Calculated properties

CrBiBPTe6 (No. 2) by r2SCAN+rVV10 => cell volume V 584.0 Å³, number of formula units Z 2, volume per atom 29.20 Å³
hcp Cu (P63/mmc) by DFT-LDA => unit cell volume (2 atoms) 21.96 Å³
In3FeSc3Ge2 (No. 189) by PET-OMat-S (machine-learned potential) => unit-cell volume 177.7 Å³, number of formula units Z 1
BiTa5 (No. 65) by PET-MAD-S 1.6 (machine-learned potential) => volume of the conventional unit cell 226.1 Å³, number of formula units Z 2, volume per atom 18.84 Å³
AlGa5P5As (No. 8) by MACE-MPA-0 (machine-learned potential) => unit cell volume (24 atoms) 509.3 Å³, volume per atom 21.22 Å³
SnIn2CdSr (No. 107) by DFT-LDA => unit-cell volume (Z = 2) 270.3 Å³
SnPb4TeS4 (No. 160) by r²SCAN => conventional cell volume (hexagonal axes, 30 atoms) 831.0 Å³
Al2NiCo (No. 51) by MEAM (force field) => conventional cell volume (8 atoms) 94.86 Å³
MoNbN2 (No. 162) by GGA-PBEsol => unit cell volume 122.3 Å³, number of atoms in the cell 12
γ-trisilicon tetranitride (No. 227) by GGA-PBEsol => volume of the conventional unit cell (Z = 8) 468.4 Å³
antifluorite dilithium selenide by GGA-PBE => unit cell volume (12 atoms) 217.5 Å³
Sc2(SeO3)3 (P63/m) by r2SCAN+rVV10 => volume of the unit cell (Z = 2) 424.5 Å³
AlScSr2O6 (No. 225) by GGA-PBEsol => volume of the conventional unit cell (40 atoms) 484.3 Å³
Bi2Fe2Sr2N (No. 12) by GGA-PBEsol (remark: not the ground state) => unit-cell volume 305.6 Å³, number of atoms in the cell 14, volume per atom 21.83 Å³
C16H11IO (No. 1) by rVV10 => cell volume 312.9 Å³, number of atoms in the cell 29
RbPaIrO6 (Imma) by r²SCAN => volume of the conventional unit cell 623.2 Å³, number of atoms in the cell 36
Hg2PbI6 (No. 160) by PBE+D3(BJ) => conventional cell volume (hexagonal axes) 1017 Å³, number of atoms in the cell 27
CdPt4Ba (No. 216) by r²SCAN => volume of the conventional unit cell (24 atoms) 469.9 Å³, volume per atom 19.58 Å³
SnHfS4 (No. 74) by PET-MAD-S 1.6 (machine-learned potential) => unit cell volume 562.9 Å³, number of atoms in the cell 24
PtIr5 (No. 123) by r²SCAN => cell volume (Z = 1) 86.34 Å³
RuAuF6 (P-31c) by r²SCAN => unit cell volume 232.3 Å³, number of formula units Z 2
Sr3SnOSe4 (Immm) by r²SCAN => volume of the unit cell 467.1 Å³, number of atoms in the cell 18
ordered ZnGe0.5Si0.5As2 (No. 82) by HSE => conventional cell volume (16 atoms) 355.2 Å³, volume per atom 22.20 Å³
Mg6SeS5 (No. 12) by r2SCAN+rVV10 => unit-cell volume (Z = 2) 428.4 Å³
silver aluminium telluride (No. 156) by AM05 => cell volume 105.0 Å³, number of formula units Z 1
AlIn3P4 (No. 166) by GGA-PBEsol => conventional cell volume (hexagonal axes) 461.2 Å³, number of formula units Z 3
PbSi6C (No. 156) by PET-OMat-S (machine-learned potential) => volume of the conventional unit cell 151.4 Å³, number of atoms in the cell 8, volume per atom 18.93 Å³
Ti2HfN3Br3 (No. 59) by r2SCAN+D3 => cell volume V (18 atoms) 345.1 Å³
cadmium(II) oxide (No. 160) by HSEsol => volume of the unit cell (hexagonal axes) 379.3 Å³, number of atoms in the cell 24
Cu6Th3Ba3Sb8 (No. 146) by r2SCAN+rVV10 => unit cell volume (hexagonal axes, Z = 3) 1487 Å³, volume per atom 24.79 Å³
Ca2InSbTe4 (Cmmm) by r2SCAN+rVV10 => cell volume V (Z = 2) 511.2 Å³
Co12Tb2P7 (No. 174) by GGA-PBE => cell volume 252.4 Å³, number of atoms in the cell 21